## ScZrMnNi3 (space group R3m)
DFT-r2SCAN results
unit cell volume (hexagonal axes, 18 atoms): 256.5 Å³
volume per atom: 14.25 Å³

## SrAg2Te2 (space group I4/mmm)
PET-OMAD-S (machine-learned potential) results
unit cell volume: 265.6 Å³
number of formula units Z: 2

## PbHfO3 (space group C2/m)
DFT-r2SCAN results
unit cell volume (20 atoms): 304.7 Å³
volume per atom: 15.23 Å³

## WTi2S6 (space group P-31m)
DFT-PBEsol results
unit cell volume: 162.0 Å³
number of atoms in the cell: 9
volume per atom: 18.00 Å³